Crystal, Space group, Functional, Remark, Result
ScMn2Ge2, No. 139, r2SCAN meta-GGA, -, fractional change in magnetic moment per fractional change in volume 1.17; K 78.7 GPa
Sc5MgCo4, No. 123, r2SCAN meta-GGA, -, fractional change in magnetic moment per fractional change in volume 1.60; K 77.9 GPa
Ho3Co2Ge4, No. 12, r2SCAN meta-GGA, 4f moments left out, fractional change in magnetic moment per fractional change in volume 2.07; K 101 GPa
Sc4Ga3Ge, No. 25, r2SCAN meta-GGA, -, fractional change in magnetic moment per fractional change in volume 1.32; K 86.8 GPa
TiMn3Co4, No. 229, r2SCAN meta-GGA, -, fractional change in magnetic moment per fractional change in volume 0.54; K 186 GPa
NbCo3Ga2, No. 123, r2SCAN meta-GGA, -, fractional change in magnetic moment per fractional change in volume 3.19; K 156 GPa
Ni7Pt3, C2/m, r2SCAN meta-GGA, -, fractional change in magnetic moment per fractional change in volume 0.74; K 224 GPa
WFe4Pt5, No. 123, r2SCAN meta-GGA, -, fractional change in magnetic moment per fractional change in volume 0.39; K 230 GPa
MnNiGa2, No. 123, r2SCAN meta-GGA, -, fractional change in magnetic moment per fractional change in volume 1.10
HfCoRuIn, No. 216, r2SCAN meta-GGA, -, fractional change in magnetic moment per fractional change in volume 5.57; K 160 GPa
Ba5Ga3, I4/mcm, r2SCAN meta-GGA, -, fractional change in magnetic moment per fractional change in volume 4.13; K 17.9 GPa
Sr4MnPdO8, No. 65, r2SCAN+U, -, fractional change in magnetic moment per fractional change in volume 0.43; K 132 GPa